Simulation summary

## OsSc4Cl4 (C2/c), calculated at 600 K
r2SCAN results
frequency at 50% cumulative lattice thermal conductivity: 51 cm-1
frequency at 90% cumulative lattice thermal conductivity: 143 cm-1

## Na3SbO3 (I-43m), Sn on the Sb site
r2SCAN with HSE06 band edges results
remark: further charges may be stable
(0/-) level relative to the valence band maximum: 2.13 eV
(0/-) level's depth below the conduction band minimum: 1.96 eV

## CaLa6Y5 (C2/m)
r2SCAN results
average volume of calcium atoms by Bader partitioning: 18.7 Å³
average volume of lanthanum atoms by Bader partitioning: 39.5 Å³
average volume of yttrium atoms by Bader partitioning: 35.8 Å³

## IrCoY4 (C2/c)
r2SCAN results
main component V_zz of the EFG tensor at Co: -1.48 ×10²¹ V/m²
quadrupole asymmetry parameter for cobalt: 0.24
Co quadrupolar coupling constant C_Q (absolute value): 15.0 MHz
max. NQR freq. (Co): 3.19 MHz